{"compound": "Tl2SnTeS2", "space_group": "Cmcm", "method": "DD-r2SCANH with spin-orbit coupling", "excess of the least direct gap over the band gap by DD-r2SCANH [eV]": 0.30}